{"formula": "alpha-BBO (BaB₂O₄)", "xc": "r²SCAN", "DOS effective mass m_d* of the conduction band [m_e]": 0.61, "300 K effective density of conduction-band states N_C [cm⁻³]": 1.2e+19, "splitting between the lowest and second-lowest conduction bands [eV]": 0.70, "effective mass of a hole (m*_h) [m_e]": 3.3, "valence band DOS mass [m_e]": 8.9, "hole effective density of states (Nv) at 300 K [cm⁻³]": 6.7e+20}
{"formula": "rhombohedral Sc₃WRu₄", "sg": "R3̄m, No. 166", "xc": "r²SCAN", "principal component of the electric field gradient at the tungsten site [×10²¹ V/m²]": -3.58, "η_Q(W)": 0.00}
{"formula": "orthorhombic LaCuSi₃", "sg": "Cmmm, No. 65", "xc": "r²SCAN", "electronic DOS at the Fermi energy [per eV per atom]": 0.22}
{"formula": "tetragonal CrCoNi₂", "sg": "P4/mmm, No. 123", "case": "on the lattice of CrCoPt2", "xc": "PBEsol", "remark": "doubtful", "minimum optical phonon frequency ω_min at the Γ point (imaginary modes negative) [cm⁻¹]": 118.6}
{"formula": "orthorhombic GeSi₃O₈", "sg": "Cmmm, No. 65", "xc": "PET-OMAD-S (machine-learned potential)", "G_Hill [GPa]": 185.5, "isotropic Young's modulus in the Voigt–Reuss–Hill (VRH) scheme [GPa]": 452.4, "Voigt-Reuss-Hill Poisson ratio ν_VRH": 0.219, "polycrystalline longitudinal sound velocity [km/s]": 10.38, "shear sound speed (polycrystalline) [km/s]": 6.226, "Debye temperature from elastic constants [K]": 1015}
{"formula": "monoclinic KHgPdF₆", "sg": "C2, No. 5", "xc": "r²SCAN", "spontaneous magnetization [T]": 0.073}
{"formula": "Cs2CuCl4", "sg": "Pnma", "xc": "r²SCAN+rVV10", "elastic stiffness C11 [GPa]": 30.3, "elastic stiffness C12 [GPa]": 7.8, "elastic stiffness C13 [GPa]": 12.7, "elastic stiffness C22 [GPa]": 29.8, "elastic stiffness C23 [GPa]": 9.9, "elastic stiffness C33 [GPa]": 30.5}
{"formula": "Sr2IrCuO6", "sg": "I4/m", "case": "Cd substituting for Cu, 1 in 5", "xc": "HSE06", "remark": "not the ground state", "average DOS within approximately ±0.4 eV of the Fermi level [states/eV per atom]": 0.001, "total spin magnetic moment of the cell [μB]": 19, "maximum atom-resolved spin moment [μB]": 1.441}
{"formula": "rhombohedral Rb₂KAu₃Bi₂", "sg": "R3̄m, No. 166", "xc": "r²SCAN+rVV10", "E_above_hull [meV/atom]": 25, "atomization energy per atom [eV/atom]": 2.78, "mass density [g/cm³]": 7.80, "formation enthalpy with spin-orbit coupling [eV/atom]": -0.357}
{"formula": "cubic LiCu₃MnS₄", "sg": "P4̄3m, No. 215", "xc": "HSE06", "calculated spin-resolved band gap (one channel) [eV]": 3.38}
{"formula": "tetragonal Sr₂NiPdN", "sg": "P4/mmm, No. 123", "xc": "r²SCAN", "small-sphere absorption in water over the 400–700 nm range [μm²/μm³]": 23, "small-sphere absorption in water over the 700–1350 nm range [μm²/μm³]": 4.7}
{"formula": "monoclinic Ba₃SrN₂F₂", "sg": "Cm, No. 8", "xc": "r²SCAN + spin-orbit coupling", "remark": "The undoped crystal's own electrons and holes change the coefficient by 10 μV/K or more up to 10¹⁸ per cm³ at 900 K, and the second set's often at heavier doping and lower temperature too. Those values hang on the gap, and on giving electrons and holes the same relaxation time. r2SCAN usually makes a gap too narrow. HSE06 gives these bands a gap of 2.14 eV; The holes are so heavy that they may hop rather than move in bands, which the calculation assumes", "relaxation-time-normalized electrical conductivity of the undoped crystal at 900 K [×10¹⁸ per Ω m s]": 0.0043}
{"formula": "triclinic C₆H₂₀CoN₂O₁₂", "sg": "P1̄, No. 2", "xc": "r²SCAN+U+rVV10 shifted to the HSE06 gap", "principal refractive index at 589 nm (23° from a)": 1.51, "refractive index (589 nm, 26° from c)": 1.62, "refractive index n at 32° from [010] (λ = 589 nm)": 1.69}
{"formula": "orthorhombic V₃Cr₃Ga₂", "sg": "Pmm2, No. 25", "xc": "HSE06", "calculated VBM–CBM gap [eV]": 0.00}
{"formula": "monoclinic Cu₂NiGeO₄", "sg": "P2/m, No. 10", "xc": "r²SCAN+U", "net spin moment [μ_B/atom]": 0.00}
{"formula": "monoclinic SrBiAs", "sg": "C2/c, No. 15", "xc": "HSE06", "remark": "doubtful", "average DOS within approximately ±0.4 eV of the Fermi level [states/eV per atom]": 0.264}
{"formula": "orthorhombic CuScHfSe₄", "sg": "Imma, No. 74", "case": "N(Se) center, site 8h at 0 0.01 0.25, in the growth that favours it most", "xc": "r²SCAN with HSE06 band edges", "formation energy (charge 0, Fermi level at VBM) [eV]": 1.46, "formation energy (charge -1, Fermi level at VBM) [eV]": 1.47}
{"formula": "La6PdZn5", "sg": "Cmmm", "xc": "r²SCAN", "electronic DOS at the Fermi energy [per eV per atom]": 0.91}
{"formula": "monoclinic Sc₅S₇", "sg": "C2/m, No. 12", "xc": "r²SCAN", "small-sphere absorption in water over the 400–700 nm range [μm²/μm³]": 2.2, "small-sphere absorption in water over the 700–1350 nm range [μm²/μm³]": 6.6}
{"formula": "tetragonal Rb₂Sc₂Bi₂S", "sg": "I4/mmm, No. 139", "xc": "r²SCAN+rVV10", "maximum ρλ over the transport axes [×10⁻¹⁶ Ω m²]": 129}
{"formula": "NaFe(SO4)F·2H2O", "sg": "P21/m", "xc": "r²SCAN+U", "elastic stiffness C44 [GPa]": 16.5, "elastic stiffness C55 [GPa]": 22.9, "elastic stiffness C66 [GPa]": 18.0, "elastic stiffness C15 [GPa]": -13.1, "elastic stiffness C25 [GPa]": -10.5, "elastic stiffness C35 [GPa]": -8.5}
{"formula": "tetragonal MgV₃Ru₄", "sg": "P4/mmm, No. 123", "xc": "r²SCAN", "lightness (L*)": 85, "color coordinate a*": -2, "CIELAB b* (+ yellow, − blue)": 1, "chroma in the CIE L*a*b* colour space": 2}
{"formula": "hexagonal ZnO (112̄0) deposited on layered LiNbO₂ (0001)", "xc": "r²SCAN+rVV10 with HSE06 band edges", "hole barrier from ZnO into LiNbO₂ [eV]": -2.56, "electron barrier from LiNbO₂ into ZnO [eV]": -2.39}
{"formula": "tetragonal La₂CuZn₄Al₃", "sg": "P4̄m2, No. 115", "xc": "r²SCAN", "remark": "metallic, and in good metals electrons carry most of the heat", "Pugh's ratio B/G": 1.79, "longitudinal sound velocity v_L [km/s]": 4.86, "transverse wave speed c_T [km/s]": 2.75, "average elastic wave velocity v_m [km/s]": 3.06, "Debye characteristic temperature [K]": 338, "κ_min [W/mK]": 0.79}
{"formula": "rhombohedral LiFeHfZrO₆", "sg": "R3, No. 146", "xc": "TASK", "calculated VBM–CBM gap [eV]": 2.56}
{"formula": "monoclinic Cu₂CdSiSe₃S", "sg": "Cm, No. 8", "xc": "r²SCAN", "Cu phonon band center [cm⁻¹]": 113, "Cd phonon band center [cm⁻¹]": 95, "Si phonon band center [cm⁻¹]": 355, "Se phonon band center [cm⁻¹]": 160, "S phonon band center [cm⁻¹]": 272}
{"formula": "triclinic FeP₂TeO₈", "sg": "P1̄, No. 2", "xc": "HSE06", "calculated VBM–CBM gap [eV]": 3.10}
{"formula": "NaTl5I6", "sg": "C2/m", "xc": "HSE06", "calculated smallest direct gap [eV]": 2.97, "calculated band-gap energy (incl. SOC) [eV]": 2.52, "calculated E_g^dir (with SOC) [eV]": 2.61}
{"formula": "rhombohedral Ru₄GeSi₃", "sg": "R3, No. 146", "case": "at 4 GPa", "xc": "optB86b-vdW", "calculated VBM–CBM gap [eV]": 0.18}
{"formula": "trigonal Mg₂Hg₂S₃Se", "sg": "P3m1, No. 156", "xc": "PET-OMat-S (machine-learned potential)", "minimum optical phonon frequency ω_min at the Γ point (imaginary modes negative) [cm⁻¹]": 23.31}
{"formula": "Na5Ti2F13", "sg": "C2/m", "xc": "r²SCAN", "DOS effective mass m_d* of the conduction band [m_e]": 13, "300 K effective density of conduction-band states N_C [cm⁻³]": 1.2e+21, "splitting between the lowest and second-lowest conduction bands [eV]": 0.00, "effective mass of a hole (m*_h) [m_e]": 9.1, "valence band DOS mass [m_e]": 14, "hole effective density of states (Nv) at 300 K [cm⁻³]": 1.3e+21}
{"formula": "orthorhombic Ca₂ZnMnO₅", "sg": "Cmc2₁, No. 36", "xc": "r²SCAN+U", "volume per atom [A^3/atom]": 11.6}